First-principles data

LaMoO3 (space group No. 148) by r2SCAN+U -> volume of the conventional unit cell (hexagonal axes, 30 atoms) 441.3 Å³
YAgS2 (space group No. 10) by r²SCAN -> volume of the conventional unit cell 186.9 Å³, number of formula units Z 2
MoRu6Co (space group No. 35) by r²SCAN -> volume of the conventional unit cell 214.5 Å³, number of formula units Z 2, volume per atom 13.41 Å³
Mn2Hg2OF6 (space group Fd-3m) by PBE+U -> volume of the conventional unit cell 1280 Å³, number of atoms in the cell 88, volume per atom 14.55 Å³
KNbO3 (space group No. 99) by PBEsol -> volume of the conventional unit cell (5 atoms) 64.01 Å³, volume per atom 12.80 Å³
Ti3TaAl4 (space group No. 5) by BEEF-vdW -> volume of the conventional unit cell (Z = 2) 262.9 Å³
PdNiGe2 (space group No. 31) by PBEsol -> volume of the conventional unit cell 116.4 Å³, number of formula units Z 2, volume per atom 14.54 Å³
SrAg4Sn2 (space group No. 136) by r²SCAN -> volume of the conventional unit cell 318.9 Å³, number of formula units Z 2, volume per atom 22.78 Å³
Co3AgCu3 (space group I4mm) by EAM (force field) -> volume of the conventional unit cell (Z = 2) 175.4 Å³
HgCd6SeTe6 (space group No. 160) by PBEsol -> volume of the conventional unit cell (hexagonal axes) 1401 Å³, number of atoms in the cell 42
TlBa2TaO6 (space group No. 225) by r2SCANh -> volume of the conventional unit cell 594.0 Å³, number of atoms in the cell 40
CuNiV4O12 (space group No. 2) by r2SCAN+U -> volume of the conventional unit cell 199.4 Å³, number of atoms in the cell 18